Calculated properties

r2SCAN run on Ti3PtC (Cmcm) finished: cell volume V = 282.4 Å³, number of atoms in the cell = 20
r2SCAN run on BaCe2O2N2 (R-3m) finished: volume of the unit cell (hexagonal axes, Z = 3) = 348.0 Å³
HSE06 run on YNaSTe (R3m) finished: unit cell volume (hexagonal axes, 12 atoms) = 333.7 Å³, volume per atom = 27.80 Å³
PET-OMat-S (machine-learned potential) run on TiRh2 (Cmmm) finished: conventional cell volume = 174.2 Å³, number of atoms in the cell = 12
PBEsol run on Pt2CuAu (I4/mmm) finished: unit cell volume (8 atoms) = 117.7 Å³, volume per atom = 14.72 Å³
r2SCAN run on ZrRe2H4 (I41/a) finished: unit cell volume = 244.2 Å³, number of formula units Z = 4
PBEsol run on CuAsC2O6 (R-3) finished: unit cell volume (hexagonal axes) = 305.7 Å³, number of atoms in the cell = 30
r2SCAN run on SiW (P4/nmm) finished: cell volume (4 atoms) = 55.96 Å³
r2SCAN run on Sr7EuMg8O16 (Pm) finished: cell volume V (Z = 1) = 422.4 Å³, volume per atom = 13.20 Å³
r2SCAN+D3(BJ) run on GeSSe (P3m1) finished: unit cell volume (3 atoms) = 63.85 Å³, volume per atom = 21.28 Å³
optB86b-vdW run on β-BaZn2As2 (I4/mmm) finished: unit cell volume = 228.2 Å³, number of formula units Z = 2, volume per atom = 22.82 Å³
rev-vdW-DF2 run on Ge3S4Te2 (P-3m1) finished: cell volume (9 atoms) = 199.7 Å³, volume per atom = 22.18 Å³
revPBE run on Ba6Al4(B6O13)(B6O14)(BO3)2 (P-1) finished: unit-cell volume = 1524 Å³, number of atoms in the cell = 114
r2SCAN run on Y3Al5O12 (Pm) finished: unit cell volume (20 atoms) = 199.4 Å³, volume per atom = 9.970 Å³
TM run on KMg4SbBi2 (P4/mmm) finished: unit-cell volume (Z = 1) = 241.4 Å³
PBE0 run on Heusler Pd2TiIn finished: unit cell volume = 264.8 Å³, number of formula units Z = 4